Simulation summary

r2SCAN+rVV10 predicts that I4N2Zr3 (P3m1, #156) has a formation enthalpy of -1.45 eV per atom.